crystal  space group  case  method  remark  result
Cs3Pr2YSe6  C2/m, #12  -  hybrid DFT (HSE06)  4f levels left out  computed smallest valence-to-conduction band separation at the same k-point 2.96 eV
L12 Pd3Sn  -  (110) surface, outermost layer half a layer of PdSn, subsurface 2 Pd  DFT (r2SCAN)  -  work function Φ 4.60 eV
Rh5Pb3  Cmmm, #65  -  DFT-PBEsol  -  softest optical mode frequency at q = 0 (negative if unstable) 66.05 cm^-1
BaGeF6(01-12) on top of Sr2SnS4(010)  -  -  r2SCAN+rVV10  -  ideal work of separation (W_sep) 0.51 J/m²; shortest film–substrate distance 2.48 angstrom; interfacial dipole shift 0.36 eV